crystal; space group; system; functional; result
Cl6In2NaY; R3; -; DFT-PBEsol; elastic Debye temperature 146.7 K
Al3Gd2NaO12Si2; I4_1/acd; -; r2SCAN+U ΔSCF, scaled to measurement; estimated energy of Ce³⁺'s lowest 4f-5d absorption 2.71 eV
FeMg14Sb; P-6m2; Sb-121 Moessbauer spectrometry; DFT-r2SCAN; "isomer shift against InSb (Sb) -0.84 mm/s; quadrupole coupling (Sb) -1.77 mm/s; field gradient's asymmetry (Sb) 0.09"
C12Cl8N4O2; C2/m; -; r2SCAN+D3(BJ); volume 15.8 Å³ per atom
PtSeSn; P2_13; T/K = 600; DFT-r2SCAN; "lattice thermal conductivity 4.9 W/(m K); isotopically pure lattice thermal conductivity 4.9 W/(m K); lattice thermal conductivity in 100 nm grains 3.0 W/(m K); lattice thermal diffusivity 2.5 mm²/s; isochoric heat capacity 1.95 MJ/(m³ K); heat capacity weighted anharmonic linewidth percent of frequency 1.0"
NaTlNpCl5; C2/c; -; r2SCAN+rVV10; "effective density of valence states at 300 K 4.3e+20 per cm³; distance to the next valence band of its spin 0.00 eV; distance to the valence top of the other spin 2.33 eV"
(NH4)2Fe(C2O4)Cl3·2H2O; P2_1/m; -; DFT-HSE06; calculated band gap 3.53 eV
dinickel boride (101) (CuAl2 type)–ruthenium(0001) interface; -; -; r2SCAN+rVV10; "work of separation 4.84 J/m²; work of adhesion (at most twice the metal's surface energy) 4.84 J/m²; contact angle 60 degrees; spacing 1.84 Å"
CdLiNp2O8; C2/m; -; DFT-HSE06; calculated band gap 2.31 eV
Zn4MnTe5; P3m1; -; r2SCAN+rVV10; "nearest neighbours (Zn–Te) 2.64 Å; nearest neighbours (Mn–Te) 2.69 Å"
Cu2Co2TeO6; C2/m; -; DFT-r2SCAN; formation energy -0.81 eV per atom
Be4LiNa3Sb4; I4mm; -; DFT-HSE06; "density 3.974 g/cm³; mean distance to the nearest neighbour 2.708 Å; lattice constant a 5.850 Å; lattice constant c 14.63 Å; mean distance from Na to its 9 nearest neighbours 3.228 Å; mean distance from Li to its 9 nearest neighbours 2.947 Å"